amorphous Al54Hf26Si12La8 oxide | r2SCAN+rVV10 (remark: a learned potential made the glass) | electronic contribution to the dielectric constant: 3.27 | εs: 12.2
non-crystalline silicon potassium germanium oxide (Si0.5K0.3Ge0.2O1.55) | r2SCAN+rVV10 (remark: a learned potential made the glass; the cells have voids) | electronic contribution to the dielectric constant: 2.31 | εs: 5.70
non-crystalline tantalum gallium hafnium oxide (Ta0.72Ga0.17Hf0.11O2.275) | r2SCAN+rVV10 (remark: a learned potential made the glass) | electronic contribution to the dielectric constant: 4.15 | εs: 16.7
non-crystalline In-Ge-O (cation ratio In:Ge = 87:13) | r2SCAN+rVV10 (remark: a learned potential made the glass) | electronic contribution to the dielectric constant: 4.31 | εs: 15.0
amorphous Hf58Ge30Si12 oxide | r2SCAN+rVV10 (remark: a learned potential made the glass) | electronic contribution to the dielectric constant: 3.60 | εs: 12.7
non-crystalline Hf22.2Si6.9Zr5.5O57.5N7.8 | r2SCAN+rVV10 (remark: a learned potential made the glass) | electronic contribution to the dielectric constant: 4.33 | εs: 17.8
non-crystalline Si-Al-O (cation ratio Si:Al = 95:5) | r2SCAN+rVV10 (remark: a learned potential made the glass; the cells have voids) | electronic contribution to the dielectric constant: 2.16 | εs: 3.89
non-crystalline zinc germanium tungsten gallium oxide (Zn0.42Ge0.29W0.2Ga0.09O1.735) | r2SCAN+rVV10 (remark: a learned potential made the glass) | electronic contribution to the dielectric constant: 3.55 | εs: 10.8
non-crystalline Te-Sb-Ge (18 at.% Sb and 17 at.% Ge, balance Te) | r2SCAN+rVV10 (remark: a learned potential made the glass) | electronic contribution to the dielectric constant: 19.2 | εs: 46.0
non-crystalline ITZO (Sn:In:Zn = 74:15:11) | r2SCAN+rVV10 (remark: a learned potential made the glass) | electronic contribution to the dielectric constant: 4.34 | εs: 15.6
non-crystalline aluminum silicon zirconium oxide (Al0.5Si0.38Zr0.12O1.75) | r2SCAN+rVV10 (remark: a learned potential made the glass) | electronic contribution to the dielectric constant: 2.73 | εs: 7.20
non-crystalline S-As-Te (19 at.% As and 8 at.% Te, balance S) | r2SCAN+rVV10 (remark: a learned potential made the glass) | electronic contribution to the dielectric constant: 6.36 | εs: 8.93
non-crystalline Si33.5B5.9O30.3N30.3 | r2SCAN+rVV10 (remark: a learned potential made the glass) | electronic contribution to the dielectric constant: 3.09 | εs: 5.95
non-crystalline indium germanium tin oxide (In0.6Ge0.26Sn0.14O1.7) | r2SCAN+rVV10 (remark: a learned potential made the glass) | electronic contribution to the dielectric constant: 4.13 | εs: 14.6
non-crystalline hafnium aluminum silicon titanium oxide (Hf0.57Al0.31Si0.06Ti0.06O1.845) | r2SCAN+rVV10 (remark: a learned potential made the glass) | electronic contribution to the dielectric constant: 3.90 | εs: 16.0
non-crystalline Al30.2Si12.9O28.4N28.4 | r2SCAN+rVV10 (remark: a learned potential made the glass) | electronic contribution to the dielectric constant: 3.45 | εs: 8.78
non-crystalline La23.6Hf16.4O43.1N16.8 | r2SCAN+rVV10 (remark: a learned potential made the glass) | electronic contribution to the dielectric constant: 5.10 | εs: 27.4
non-crystalline niobium titanium oxide (Nb0.5Ti0.5O2.25) | r2SCAN+rVV10 (remark: a learned potential made the glass) | electronic contribution to the dielectric constant: 5.20 | εs: 30.3
non-crystalline HZO (Hf:Zr = 55:45) | r2SCAN+rVV10 (remark: a learned potential made the glass) | electronic contribution to the dielectric constant: 4.53 | εs: 21.2
amorphous Si50B26Al24 oxide | r2SCAN+rVV10 (remark: a learned potential made the glass) | electronic contribution to the dielectric constant: 2.24 | εs: 4.43
non-crystalline IGTO (In:Ga:Sn = 71:23:6) | r2SCAN+rVV10 (remark: a learned potential made the glass) | electronic contribution to the dielectric constant: 4.33 | εs: 17.0
non-crystalline IGTO (Sn:In:Ga = 43:33:24) | r2SCAN+rVV10 (remark: a learned potential made the glass) | electronic contribution to the dielectric constant: 4.24 | εs: 15.5
amorphous Zn79Ga21 oxide | r2SCAN+rVV10 (remark: a learned potential made the glass) | electronic contribution to the dielectric constant: 4.01 | εs: 12.5
non-crystalline Se-Sb-Ag (43 at.% Sb and 7 at.% Ag, balance Se) | r2SCAN+rVV10 (remark: a learned potential made the glass) | electronic contribution to the dielectric constant: 13.5 | εs: 32.5